Q: What does HSE06 hybrid DFT give for La2MgO4 (P4/nmm)?
A: The cell volume V is 199.4 Å³, the number of formula units Z is 2 and the volume per atom is 14.24 Å³.

Task: estimate the N12 result for orthorhombic Hg3MgSe3Te (Pmm2, no. 25).
Answer: cell volume (8 atoms) 193.0 Å³

Task: estimate the r2SCAN meta-GGA result for tetragonal Fe3Ta2Y (P4/mmm, no. 123).
Answer: unit-cell volume (6 atoms) 94.56 Å³ and volume per atom 15.76 Å³

Q: What does PET-OMat-S+D3(BJ) (machine-learned potential) give for monoclinic AlGaSc2N4 (C2/m, no. 12)?
A: The cell volume (16 atoms) is 160.8 Å³ and the volume per atom is 10.05 Å³.

Task: estimate the r2SCAN meta-GGA result for monoclinic Co2P5O16 (P2/c, no. 13).
Answer: volume of the unit cell 576.4 Å³ and number of formula units Z 2

Q: What does r2SCAN+D3(BJ)-ATM give for PtS2 (P-3m1) (remark: doubtful: it relaxed to a cell whose proportions differ from the given one's by over 8%)?
A: The unit cell volume is 56.91 Å³ and the number of atoms in the cell is 3.

Q: What does DFT (PBEsol) give for rhombohedral Ga2AlScO6 (R3, no. 146)?
A: The volume of the unit cell (hexagonal axes, 30 atoms) is 297.4 Å³ and the volume per atom is 9.914 Å³.

Task: estimate the DFT (PBEsol) result for monoclinic Pt2AgSi (C2/m, no. 12).
Answer: unit cell volume (Z = 4) 242.6 Å³ and volume per atom 15.16 Å³

Q: What does r2SCAN+rVV10 give for monoclinic C6H2ClN3O6 (P21/c, no. 14)?
A: The volume of the conventional unit cell is 847.4 Å³, the number of formula units Z is 4 and the volume per atom is 11.77 Å³.

Q: What does EAM (force field) give for orthorhombic Pd2CoFe (Pmmm, no. 47)?
A: The volume of the conventional unit cell is 52.98 Å³ and the number of formula units Z is 1.

Task: estimate the r2SCAN meta-GGA result for tetragonal Au4Pd2Ca (I4/mmm, no. 139).
Answer: volume of the unit cell (Z = 2) 259.4 Å³

Task: estimate the DFT (PBE) result for tetragonal Cu2La2SrO6 (I4/mmm, no. 139).
Answer: cell volume (Z = 2) 302.6 Å³

Q: What does DFT (PBEsol) give for CdSnSTe (R3m)?
A: The volume of the conventional unit cell (hexagonal axes) is 1205 Å³, the number of formula units Z is 12 and the volume per atom is 25.11 Å³.

Q: What does DFT (PBEsol) give for cubic Ca3PCl3 (Pm-3m, no. 221)?
A: The unit-cell volume is 178.0 Å³, the number of formula units Z is 1 and the volume per atom is 25.43 Å³.

Task: estimate the HSE06 hybrid DFT result for Cd2Pb2SeTe3 (Fmm2).
Answer: unit-cell volume 1263 Å³, number of atoms in the cell 32 and volume per atom 39.45 Å³

Q: What does DFT (PBEsol) give for cubic Ni12Si3Sb (Im-3m, no. 229)?
A: The unit cell volume is 348.5 Å³, the number of atoms in the cell is 32 and the volume per atom is 10.89 Å³.